crystal & symmetry & functional & result & experiment \\
\hline
BaNi2Al2 & P4/nmm, tetragonal & r2SCAN meta-GGA & energy above hull (E_hull) 305 meV/atom; cohesive energy 3.94 eV/atom; electronic DOS g(E_F) 0.57 per eV per atom; bare Sommerfeld coefficient 6.75 mJ/(mol K²); mass density 5.04 g/cm³ & - \\
ZrSb & P213, cubic & r2SCAN meta-GGA & energy above hull (E_hull) 9 meV/atom; cohesive energy 4.92 eV/atom; electronic DOS g(E_F) 0.44 per eV per atom; bare Sommerfeld coefficient 2.06 mJ/(mol K²); mass density 7.75 g/cm³; DFT+SOC formation energy -0.805 eV/atom & - \\
Ag3Br2Cl2 & P-1, triclinic & r2SCAN+rVV10 & energy above hull (E_hull) 0.0 meV/atom; cohesive energy 2.69 eV/atom; electronic DOS g(E_F) 0.28 per eV per atom; bare Sommerfeld coefficient 4.55 mJ/(mol K²); mass density 5.57 g/cm³ & - \\
CaIrGa3Al & Pmma, orthorhombic & r2SCAN meta-GGA & energy above hull (E_hull) 103 meV/atom; cohesive energy 4.12 eV/atom; electronic DOS g(E_F) 0.20 per eV per atom; bare Sommerfeld coefficient 2.88 mJ/(mol K²); mass density 7.06 g/cm³; DFT+SOC formation energy -0.562 eV/atom & - \\
UPTe & I4/mmm, tetragonal & r2SCAN meta-GGA & energy above hull (E_hull) 6 meV/atom; cohesive energy 4.72 eV/atom; electronic DOS g(E_F) 0.29 per eV per atom; bare Sommerfeld coefficient 2.07 mJ/(mol K²); mass density 8.99 g/cm³; DFT+SOC formation energy -1.021 eV/atom & - \\
CuBr3 & P-1 & r2SCAN+rVV10 & energy above hull (E_hull) 62 meV/atom; cohesive energy 2.40 eV/atom; electronic DOS g(E_F) 0.19 per eV per atom; bare Sommerfeld coefficient 1.76 mJ/(mol K²); mass density 4.73 g/cm³ & - \\
Cr6C3N & R3, rhombohedral & r2SCAN meta-GGA & energy above hull (E_hull) 110 meV/atom; cohesive energy 4.92 eV/atom; electronic DOS g(E_F) 0.50 per eV per atom; bare Sommerfeld coefficient 11.8 mJ/(mol K²); mass density 6.15 g/cm³ & - \\
Ba3Zn2In3 & Cmcm, orthorhombic & r2SCAN meta-GGA & energy above hull (E_hull) 57 meV/atom; cohesive energy 2.47 eV/atom; electronic DOS g(E_F) 0.67 per eV per atom; bare Sommerfeld coefficient 12.56 mJ/(mol K²); mass density 5.74 g/cm³ & - \\
YRu2CP & Cmcm, orthorhombic & r2SCAN meta-GGA & energy above hull (E_hull) 0.0 meV/atom; cohesive energy 6.33 eV/atom; electronic DOS g(E_F) 0.31 per eV per atom; bare Sommerfeld coefficient 3.60 mJ/(mol K²); mass density 7.62 g/cm³ & - \\
cubic Laves phase YbCo2 & - & r2SCAN meta-GGA & energy above hull (E_hull) 0.0 meV/atom; cohesive energy 3.88 eV/atom; electronic DOS g(E_F) 1.10 per eV per atom; bare Sommerfeld coefficient 7.77 mJ/(mol K²); mass density 10.77 g/cm³; DFT+SOC formation energy -0.090 eV/atom & - \\
Co5Zn2SiB2 & P4/mbm, tetragonal & r2SCAN meta-GGA & energy above hull (E_hull) 31 meV/atom; cohesive energy 4.57 eV/atom; electronic DOS g(E_F) 0.23 per eV per atom; bare Sommerfeld coefficient 5.4 mJ/(mol K²); mass density 8.06 g/cm³ & - \\
Ag2BiTeO6 & R-3, rhombohedral & r2SCAN meta-GGA & energy above hull (E_hull) 77 meV/atom; cohesive energy 3.50 eV/atom; electronic DOS g(E_F) 0.44 per eV per atom; bare Sommerfeld coefficient 10.3 mJ/(mol K²); mass density 8.08 g/cm³; DFT+SOC formation energy -0.709 eV/atom & - \\
YAg2Ga2 & I4/mmm & r2SCAN meta-GGA & energy above hull (E_hull) 67 meV/atom; cohesive energy 3.50 eV/atom; electronic DOS g(E_F) 0.45 per eV per atom; bare Sommerfeld coefficient 5.35 mJ/(mol K²); mass density 7.54 g/cm³ & - \\
BaSr2LaPt & P4/mmm, tetragonal & r2SCAN meta-GGA & energy above hull (E_hull) 72 meV/atom; cohesive energy 3.50 eV/atom; electronic DOS g(E_F) 0.78 per eV per atom; bare Sommerfeld coefficient 9.15 mJ/(mol K²); mass density 4.90 g/cm³; DFT+SOC formation energy -0.429 eV/atom & - \\
PaPo2 & Immm, orthorhombic & r2SCAN+rVV10 & energy above hull (E_hull) 0.0 meV/atom; cohesive energy 4.61 eV/atom; electronic DOS g(E_F) 0.51 per eV per atom; bare Sommerfeld coefficient 3.60 mJ/(mol K²); mass density 10.77 g/cm³; DFT+SOC formation energy -0.598 eV/atom & - \\
Ca2Cu7Ga & P-4m2, tetragonal & r2SCAN meta-GGA & energy above hull (E_hull) 112 meV/atom; cohesive energy 3.51 eV/atom; electronic DOS g(E_F) 0.43 per eV per atom; bare Sommerfeld coefficient 10.2 mJ/(mol K²); mass density 6.03 g/cm³ & - \\
TlAg2ZrBr8 & P2/m, monoclinic & r2SCAN+rVV10 & energy above hull (E_hull) 55 meV/atom; cohesive energy 3.15 eV/atom; electronic DOS g(E_F) 0.14 per eV per atom; bare Sommerfeld coefficient 4.1 mJ/(mol K²); mass density 5.29 g/cm³; DFT+SOC formation energy -0.928 eV/atom & - \\
LaCu2GaSi & P4/nmm, tetragonal & r2SCAN meta-GGA & energy above hull (E_hull) 0.0 meV/atom; cohesive energy 4.41 eV/atom; electronic DOS g(E_F) 0.40 per eV per atom; bare Sommerfeld coefficient 4.70 mJ/(mol K²); mass density 6.87 g/cm³ & - \\
Cu2AgAu2 & P4/mbm, tetragonal & r2SCAN meta-GGA & energy above hull (E_hull) 59 meV/atom; cohesive energy 3.50 eV/atom; electronic DOS g(E_F) 0.30 per eV per atom; bare Sommerfeld coefficient 3.50 mJ/(mol K²); mass density 13.42 g/cm³; DFT+SOC formation energy -0.008 eV/atom & - \\
Cu6TiGeSe8 & F-43m, cubic & r2SCAN meta-GGA & energy above hull (E_hull) 49 meV/atom; cohesive energy 3.69 eV/atom; electronic DOS g(E_F) 0.84 per eV per atom; bare Sommerfeld coefficient 31.8 mJ/(mol K²); mass density 5.53 g/cm³ & - \\
Ce4Pu3O12 & P-1, triclinic & r2SCAN+U & energy above hull (E_hull) 0.0 meV/atom; electronic DOS g(E_F) 1.20 per eV per atom; bare Sommerfeld coefficient 53.8 mJ/(mol K²); mass density 8.37 g/cm³; DOS at E_F with SOC 1.15 per eV per atom & - \\
Fe2NiRh & I4/mmm, tetragonal & r2SCAN meta-GGA & energy above hull (E_hull) 72 meV/atom; cohesive energy 4.97 eV/atom; electronic DOS g(E_F) 0.80 per eV per atom; bare Sommerfeld coefficient 7.56 mJ/(mol K²); mass density 9.11 g/cm³ & - \\
Ta3AlC2 & P63/mmc, hexagonal & r2SCAN meta-GGA & energy above hull (E_hull) 0.0 meV/atom; cohesive energy 7.77 eV/atom; electronic DOS g(E_F) 0.07 per eV per atom; bare Sommerfeld coefficient 1.02 mJ/(mol K²); mass density 12.45 g/cm³; DFT+SOC formation energy -0.651 eV/atom & density = 12.2 g/cm³ (theoretical density from lattice parameters) \\
NiIr2 & P-3m1, trigonal & r2SCAN meta-GGA & energy above hull (E_hull) 43 meV/atom; cohesive energy 6.27 eV/atom; electronic DOS g(E_F) 1.06 per eV per atom; bare Sommerfeld coefficient 7.47 mJ/(mol K²); mass density 18.6 g/cm³; DFT+SOC formation energy 0.017 eV/atom & - \\
Y2Cu4AlGe3 & P-4m2 & r2SCAN meta-GGA & energy above hull (E_hull) 16 meV/atom; cohesive energy 4.46 eV/atom; electronic DOS g(E_F) 0.30 per eV per atom; bare Sommerfeld coefficient 7.1 mJ/(mol K²); mass density 6.77 g/cm³ & - \\
La2Zn4Ga3Al & P-4m2 & r2SCAN meta-GGA & energy above hull (E_hull) 9 meV/atom; cohesive energy 3.15 eV/atom; electronic DOS g(E_F) 0.29 per eV per atom; bare Sommerfeld coefficient 6.8 mJ/(mol K²); mass density 6.60 g/cm³ & - \\
RhPd3Cu2 & P4/mmm, tetragonal & r2SCAN meta-GGA & energy above hull (E_hull) 44 meV/atom; cohesive energy 4.29 eV/atom; electronic DOS g(E_F) 0.57 per eV per atom; bare Sommerfeld coefficient 8.10 mJ/(mol K²); mass density 11.12 g/cm³ & - \\
ScPd15Zn4 & P4/mmm, tetragonal & r2SCAN meta-GGA & energy above hull (E_hull) 49 meV/atom; cohesive energy 4.00 eV/atom; electronic DOS g(E_F) 0.96 per eV per atom; bare Sommerfeld coefficient 45.4 mJ/(mol K²); mass density 10.69 g/cm³ & - \\
Ba6PtAg2 & P21/c, monoclinic & r2SCAN meta-GGA & energy above hull (E_hull) 16 meV/atom; cohesive energy 2.99 eV/atom; electronic DOS g(E_F) 0.77 per eV per atom; bare Sommerfeld coefficient 16.29 mJ/(mol K²); mass density 4.97 g/cm³; DFT+SOC formation energy -0.345 eV/atom & - \\
Mg2PdPt9 & P4/mmm & r2SCAN meta-GGA & energy above hull (E_hull) 0.0 meV/atom; cohesive energy 5.33 eV/atom; electronic DOS g(E_F) 0.82 per eV per atom; bare Sommerfeld coefficient 23.0 mJ/(mol K²); mass density 17.46 g/cm³; DFT+SOC formation energy -0.423 eV/atom & - \\
Ta2Ru3Ga & P4/mmm, tetragonal & r2SCAN meta-GGA & energy above hull (E_hull) 92 meV/atom; cohesive energy 6.76 eV/atom; electronic DOS g(E_F) 0.60 per eV per atom; bare Sommerfeld coefficient 8.52 mJ/(mol K²); mass density 13.56 g/cm³; DFT+SOC formation energy -0.494 eV/atom & - \\
MnNi6Zn3 & P21/m, monoclinic & r2SCAN meta-GGA & energy above hull (E_hull) 46 meV/atom; cohesive energy 3.74 eV/atom; electronic DOS g(E_F) 0.49 per eV per atom; bare Sommerfeld coefficient 11.5 mJ/(mol K²); mass density 8.74 g/cm³ & - \\